crystal & space group & functional & conventional cell volume (hexagonal axes, 60 atoms) [Å³] \\
\hline
manganese technetium oxide (MnTcO3) & R-3 & r²SCAN+U & 669.6 \\